Simulation summary

At the r2SCAN shifted to the HSE06 gap level, Na3Y3NpS8 [R-3m] shows a threshold energy for direct absorption of 1 per micrometer of 3.16 eV, a theoretical absorption threshold measured from the band-gap energy of 0.08 eV, a threshold energy for direct absorption of 10 per micrometer of 3.99 eV, an optical absorption coefficient for vertical transitions at a wavelength of 589 nm of 0.00 per μm and a theoretical maximum power conversion efficiency of a 0.5 μm thick solar cell from direct absorption of 1.5 %.

At the r2SCAN+rVV10 level, a cubic CdSe(110)/tetragonal CdSnP₂(101) stack shows a work of separation of 0.726 J m⁻², a d_min (film–substrate) of 2.51 angstrom and a potential step due to the interface dipole of 0.498 eV.

At the r2SCAN meta-GGA level, YFeC₂ [Cc] shows a relative change in magnetic moment per unit volumetric strain, (dM/M)/(dV/V) of 1.75 and an incompressibility K of 161 GPa.

At the r2SCAN meta-GGA level, Ca2MnRh4Ge3 [P-4m2] shows a largest on-site spin moment (sphere-integrated) of 3.77 μ_B.

According to r2SCAN meta-GGA, La₆NiGe₂ [P6̄2m] has an ε″ (interband, 0.5 eV) of 62, an ε″ (interband, 0.75 eV) of 55, an ε″ (interband, 1 eV) of 50, an ε″ (interband, 1.25 eV) of 36, an ε″ (interband, 1.5 eV) of 26 and an ε″ (interband, 2 eV) of 19.

At the r2SCAN + spin-orbit coupling level, electrons in Sr3Ca2Si2N6 [C2/c] shows a thermoelectric power at 300 K and a carrier density of 1e+18 cm⁻³ of -394 μV K⁻¹, a thermoelectric power at 300 K and a carrier density of 1e+19 cm⁻³ of -205 μV K⁻¹ and a thermoelectric power at 300 K and a carrier density of 1e+20 cm⁻³ of -66 μV K⁻¹.

At the r2SCAN meta-GGA level, Ba₂YZrO₆ [C2/m] shows a magnetic moment of 0.1 Bohr magnetons per atom.

At the HSE06 hybrid DFT level, ZnPt₃O₆ [Cmmm] shows a theoretical band gap E_g of 1.2 eV.

According to r2SCAN+rVV10, CaMgSb [I4/mmm] has a formation energy per atom of -0.9 eV per atom.

According to r2SCAN meta-GGA, Co₇Zn [Fm3̄m] has an optical reflectivity R at 450 nm of 52 %, an optical reflectivity R at 550 nm of 61 %, an optical reflectivity R at 633 nm of 67 % and an optical reflectivity R at 650 nm of 67 %.

At the r2SCAN meta-GGA level, BaBiO₃ (barium bismuth oxide) [Pm3̄m] shows a main component V_zz of the EFG tensor at Ba of 0.00 ×10²¹ V/m², a main component V_zz of the EFG tensor at Bi of 0.00 ×10²¹ V/m², a main component V_zz of the EFG tensor at O of 10.9 ×10²¹ V/m², a η of the EFG at O of 0.00, a magnitude of C_Q(O) of 6.77 MHz and a highest nuclear quadrupole resonance frequency of oxygen of 2.03 MHz.

According to r2SCAN meta-GGA, SrPtGeO5 [C2/c] has a magnitude of C_Q(Ge) of 11.5 MHz and a highest nuclear quadrupole resonance frequency of germanium of 1.91 MHz.